First-principles data

rhombohedral Hf₂NiAl₃ (R3̄m) by DFT-r2SCAN -> unit-cell volume (hexagonal axes, 18 atoms) 290.0 Å³
Bi5Mn3Fe3O18 (P1) by r2SCAN+U -> conventional cell volume (29 atoms) 347.1 Å³